Simulation summary

[PET-OMAD-S (machine-learned potential)] ScF3 (space group Pm-3m): unit cell volume = 65.11 Å³, number of formula units Z = 1
[r²SCAN] Ir3Rh3Al2 (space group Pmmm): cell volume (8 atoms) = 110.9 Å³
[rVV10] SnSc2Te4 (space group R-3m): unit cell volume (hexagonal axes, 21 atoms) = 665.8 Å³
[GGA-PBEsol] Zn8Se4Te3S (space group R3m): unit-cell volume (hexagonal axes, 48 atoms) = 1155 Å³
[r²SCAN] Ca2Zn4Ga3Ge (space group P-4m2): volume of the unit cell (Z = 1) = 189.1 Å³
[MACE-MPA-0 (machine-learned potential)] MgZn3S4 (space group Pmm2): unit cell volume = 167.4 Å³, number of atoms in the cell = 8
[HSE] Sr2Zn3O5 (space group Amm2): unit cell volume (20 atoms) = 292.8 Å³
[r²SCAN] WRhPd (space group Cmcm): volume of the unit cell (12 atoms) = 174.6 Å³, volume per atom = 14.55 Å³
[B1WC] RbLi5Bi2 (space group P3m1): volume of the unit cell = 213.1 Å³, number of formula units Z = 1
[GGA-PBEsol] Pt5NiGe3Si (space group Amm2): unit cell volume = 304.6 Å³, number of atoms in the cell = 20
[r2SCAN+rVV10] Sc4SbTe4 (space group C2/m): unit cell volume = 497.2 Å³, number of atoms in the cell = 18
[r²SCAN] InAl3O6 (space group P-1): unit cell volume (20 atoms) = 211.2 Å³
[r²SCAN] cubic CaTiO3 (space group Pm-3m): volume of the unit cell = 57.10 Å³, number of formula units Z = 1
[GGA-PBEsol] Ga5AlN6 (space group Cmmm): cell volume (Z = 2) = 221.3 Å³
[MACE-MPA-0 (machine-learned potential)] Zn3As2 (space group P-3m1): unit cell volume = 95.41 Å³, number of atoms in the cell = 5
[r²SCAN] RhPt3Zn4 (space group P4/mmm): unit-cell volume (8 atoms) = 110.8 Å³, volume per atom = 13.85 Å³
[GGA-PBEsol] Mn2NF2Cl (space group Pmmm) (remark: not the ground state): unit-cell volume (Z = 1) = 73.79 Å³
[PET-OMAD-S (machine-learned potential)] Hf4ZrN5 (space group R-3m): unit cell volume (hexagonal axes) = 343.6 Å³, number of atoms in the cell = 30
[GGA-PBEsol] Ta2CS (space group Amm2): unit cell volume (24 atoms) = 341.0 Å³, volume per atom = 14.21 Å³
[r²SCAN] ScNb2Al (space group P4/mmm): unit-cell volume (Z = 1) = 73.63 Å³, volume per atom = 18.41 Å³
[r²SCAN] CuGePS (space group R3m): unit cell volume (hexagonal axes, 12 atoms) = 224.5 Å³, volume per atom = 18.71 Å³
[Stillinger-Weber (force field)] HgTe (space group F-43m): unit cell volume (Z = 4) = 269.6 Å³, volume per atom = 33.70 Å³
[GGA-PBEsol] Cs2NaLuI6 (space group Fm-3m): unit cell volume (40 atoms) = 1731 Å³
[HSE] AlTa8IO25 (space group I-4): volume of the unit cell (Z = 2) = 932.4 Å³
[HSE] La2O3 (space group R-3c): cell volume (hexagonal axes) = 525.8 Å³, number of atoms in the cell = 30
[HSE] AgCuHgSnTe4 (space group I-4): volume of the conventional unit cell (16 atoms) = 514.2 Å³
[r²SCAN] KAg4In6 (space group P-6m2): cell volume (Z = 1) = 263.1 Å³
[HSE] Hf4Ti2SiGe3 (space group Amm2): volume of the conventional unit cell = 354.0 Å³, number of formula units Z = 2, volume per atom = 17.70 Å³
[GGA-PBEsol] FrNa2Li3P2 (space group R-3m): cell volume V (hexagonal axes) = 581.8 Å³, number of formula units Z = 3
[r²SCAN] Cs4MnNi3F12 (space group R-3m): unit cell volume (hexagonal axes, 60 atoms) = 967.9 Å³
[r²SCAN] Ba2TiNbO6 (space group P4/mmm): cell volume = 132.9 Å³, number of formula units Z = 1
[GGA-PBEsol] In2AlGaPAs3 (space group Cm): unit-cell volume = 394.0 Å³, number of formula units Z = 2, volume per atom = 24.63 Å³